Calculated properties

LiRh (space group P-6m2) / r²SCAN / unit cell volume (Z = 1): 26.15 Å³
Co2SnSe3S (space group Cm) / r²SCAN / unit-cell volume (Z = 2): 335.9 Å³
Hg1 Mg2 S4 Zn1 (space group P3m1) / PET-OMat-S (machine-learned potential) / unit cell volume: 186.2 Å³ / number of formula units Z: 1
Al5 In1 N6 (space group Cm) / PET-OMAD-S (machine-learned potential) / volume of the conventional unit cell (24 atoms): 269.4 Å³ / volume per atom: 11.22 Å³
Ba1 Lu2 S4 (space group Fd-3m) / HSE06 / unit cell volume (56 atoms): 1615 Å³
Fe3 Zn1 (space group Immm) / MACE-MPA-0 (machine-learned potential) / unit cell volume: 98.38 Å³ / number of atoms in the cell: 8
Hf1 O1 Sc2 V1 (space group P4/mmm) / PBEsol (remark: not the ground state) / volume of the unit cell (5 atoms): 81.14 Å³
Pd2Ga2Al (space group P-3m1) / r²SCAN / cell volume V (5 atoms): 80.08 Å³ / volume per atom: 16.02 Å³
In4NPAs2 (space group P-42m) / HSE06 / unit cell volume (8 atoms): 191.8 Å³
rock salt lead(II) selenide (space group Fm-3m) / PBE / cell volume V (Z = 4): 240.6 Å³
Br4 Cs1 F4 K1 Rb2 (space group Amm2) / PBEsol / volume of the unit cell: 641.8 Å³ / number of formula units Z: 2
C1 Ge2 Si2 Sn1 (space group Imm2) / PBE / volume of the unit cell (Z = 2): 235.1 Å³ / volume per atom: 19.59 Å³
Ba1 Mg1 O8 Si2 Zn2 (space group P-3) / rigid-ion Morse (force field) / volume of the conventional unit cell: 165.6 Å³ / number of atoms in the cell: 14
Ga2 Mg1 Rh4 Zn1 (space group I-4m2) / PET-OMat-S (machine-learned potential) / volume of the conventional unit cell: 451.8 Å³ / number of atoms in the cell: 32 / volume per atom: 14.12 Å³
Ba5 Nb2 O11 (space group Cm) / r²SCANh / cell volume: 569.5 Å³ / number of formula units Z: 2 / volume per atom: 15.82 Å³
As1 In2 P1 (space group P-4m2) / PW91 / unit cell volume: 111.3 Å³ / number of atoms in the cell: 4